body-centered tetragonal zinc oxide / revPBE / cell volume (8 atoms) 105.0 Å³
AgCd₄P₁₁ (F4̄3m) / r²SCAN / unit cell volume 1427 Å³ / number of atoms in the cell 64 / volume per atom 22.30 Å³
Al₂GaP₃ (I4̄m2) / GFN1-xTB (tight binding) / unit cell volume (12 atoms) 261.1 Å³
hexagonal cadmium telluride / Stillinger-Weber (force field) / unit cell volume 135.9 Å³ / number of atoms in the cell 4